| compound | space group | theory | remark | total spin moment per formula unit [μB] |
|---|---|---|---|---|
| orthorhombic Al12Cd4BaTeSe8S12 | Fmm2 | DFT-r2SCAN | - | 0.00 |
| Ti2Gd2O7 pyrochlore | - | DFT-HSE06 | - | 0.00 |
| rhombohedral FeNi | R-3m | DFT (LDA) | - | 2.65 |
| tetragonal Ru6BaO12 | P4/n | DFT-r2SCAN | - | 0.00 |
| orthorhombic ReCrV2B4 | Pmm2 | DFT-PBE | - | 0.00 |
| orthorhombic Ru2VB | Cmce | DFT-r2SCAN | the magnetic order is undecided | 0.00 |
| tetragonal Al2CuCo | P4/mmm | revPBE | other calculations of this phase find no net moment | 0.52 |
| triclinic La2Pb4O7 | P-1 | DFT-HSE06 | - | 0.00 |
| tetragonal Au3Mn5 | P4/mmm | PBEsol+SOC | not the ground state | 17.43 |
| trigonal Y2O2Te | P-3m1 | DFT-r2SCAN | - | 0.00 |
| monoclinic MoTeS4 | P2/m | rVV10 | doubtful: it relaxed to a cell whose proportions differ from the given one's by over 8%; another spin order may be lower | 0.71 |
| tetragonal V2Ti6C3N4 | I4/mmm | DFT-r2SCAN | - | 0.00 |